At the DFT-PBEsol level, Sc6Y3GaN10 (space group No. 38) shows a conventional cell volume (40 atoms) of 485.1 Å³.

According to DFT (r2SCAN), BaCoNiSb2 (space group No. 119) has a volume of the conventional unit cell (Z = 2) of 235.4 Å³ and a volume per atom of 23.54 Å³.

At the DFT (LDA) level, BiSbTe (space group No. 129) shows a volume of the unit cell (6 atoms) of 174.5 Å³ and a volume per atom of 29.08 Å³.

According to hybrid DFT (HSE06), Gd6TeO12 (space group No. 148) has a cell volume (hexagonal axes) of 808.8 Å³ and a number of atoms in the cell of 57.

At the DFT-PBEsol level, delta-tantalum nitride (space group No. 225) shows a cell volume V of 83.99 Å³ and a number of atoms in the cell of 8.

According to DFT (r2SCAN), CsBaLaWO6 (space group No. 216) has a unit cell volume (40 atoms) of 653.6 Å³.

According to PET-OMat-S (machine-learned potential), HfCr4C5 (space group No. 166) has a cell volume (hexagonal axes) of 277.5 Å³, a number of atoms in the cell of 30 and a volume per atom of 9.250 Å³.

At the rVV10+U+SOC level, CeSnO4 (space group No. 123) shows a unit-cell volume (6 atoms) of 77.20 Å³.

According to DFT (r2SCAN), Si2Al (space group P4/mmm) has a unit cell volume (Z = 1) of 45.84 Å³.

According to PBEsol+D3(BJ), CsN2 (space group No. 139) has a unit cell volume of 142.8 Å³ and a number of atoms in the cell of 6.

At the DFT (r2SCAN) level, Cu3AsS4 (space group No. 215) shows a volume of the unit cell of 145.4 Å³, a number of atoms in the cell of 8 and a volume per atom of 18.18 Å³.

According to r2SCAN+rVV10, Cu2InGeTe4 (space group I-42m) has a cell volume (Z = 2) of 469.3 Å³ and a volume per atom of 29.33 Å³.

At the DFT (r2SCAN) level, CuAl2CrTi2S8 (space group No. 8) shows a volume of the unit cell of 502.0 Å³ and a number of formula units Z of 2.

At the DFT (r2SCAN) level, lithium monosilicide (space group No. 88) shows a unit cell volume (Z = 16) of 497.9 Å³.

At the PET-MAD-S 1.6 (machine-learned potential) level, Pb3Se2Br2 (space group No. 2) shows a volume of the unit cell of 249.2 Å³ and a number of atoms in the cell of 7.

At the DFT (r2SCAN) level, BaSc2O4 (space group Fd-3m) shows a unit cell volume of 841.7 Å³, a number of atoms in the cell of 56 and a volume per atom of 15.03 Å³.

According to MACE-MPA-0 (machine-learned potential), CoPt2Si6 (space group No. 164) has a unit cell volume of 137.1 Å³, a number of formula units Z of 1 and a volume per atom of 15.24 Å³.

According to DFT (r2SCAN), Mg2TiNbO5N (space group Pbca) has a cell volume V (Z = 8) of 868.8 Å³.

According to DFT (r2SCAN), Sn6S2Se3Te (space group P2/m) has a volume of the unit cell of 324.4 Å³, a number of atoms in the cell of 12 and a volume per atom of 27.03 Å³.

At the r2SCAN+D3(BJ) level, Sb2O2S (space group No. 11) shows a volume of the unit cell (Z = 2) of 212.6 Å³ and a volume per atom of 21.26 Å³.

At the DFT (r2SCAN) level, 4H-silicon carbide (space group No. 186) shows a unit cell volume of 82.59 Å³ and a number of formula units Z of 4.

At the mBEEF level, LaAlWO6 (space group P312) shows a unit cell volume of 115.1 Å³ and a number of atoms in the cell of 9.

According to DFT (r2SCAN), Ti2Pt2In (space group No. 127) has a cell volume (Z = 2) of 171.2 Å³ and a volume per atom of 17.12 Å³.

At the MACE-MPA-0 (machine-learned potential) level, Al6O (space group No. 166) shows a unit cell volume (hexagonal axes) of 909.6 Å³, a number of atoms in the cell of 42 and a volume per atom of 21.66 Å³.